## anti-CdI2-type Ag2F, +2% uniaxial strain along [1-100], other dimensions held
DFT-r2SCAN results
min. optical phonon freq. at Γ (imag. as negative): 78.04 cm^-1

## hcp Mg (P63/mmc), +4.5% biaxial strain in the (10-10) plane
PBE+rVV10L results
min. optical phonon freq. at Γ (imag. as negative): 98.88 cm^-1

## orthorhombic Si3Ge5 (Pmm2)
DFT-PBEsol results
min. optical phonon freq. at Γ (imag. as negative): 77.14 cm^-1

## AlB2-type MgB2, at 20 GPa
DFT (LDA) results
min. optical phonon freq. at Γ (imag. as negative): 420.2 cm^-1

## HfNbN (P3m1)
DFT-PBEsol results
min. optical phonon freq. at Γ (imag. as negative): 128.3 cm^-1
phonon resistivity ρph perpendicular to c at T = 300 K: 39.07 micro-ohm cm
c-axis electron-phonon resistivity at 300 K: 26.28 micro-ohm cm
electron-phonon coupling constant λ: 0.217
electron mean free path λ (300 K): 10.19 nm

## tetragonal HfZr3O8 (I-42m)
DFT-PBEsol results
min. optical phonon freq. at Γ (imag. as negative): 85.31 cm^-1
orientationally averaged electronic relative permittivity εr,∞: 5.481
orientationally averaged refractive index in the long-wavelength limit: 2.341
birefringence (ne − no): -0.123

## hexagonal SiGe (P-6m2), +2% uniaxial strain along [11-20], other dimensions held
Tersoff (force field) results
min. optical phonon freq. at Γ (imag. as negative): 123.1 cm^-1

## monoclinic Li5SbO5 (C2/m), -1.5% uniaxial strain along [001]
DFT-PBEsol results
min. optical phonon freq. at Γ (imag. as negative): 180.9 cm^-1
orientationally averaged electronic relative permittivity εr,∞: 3.286
orientationally averaged refractive index in the long-wavelength limit: 1.813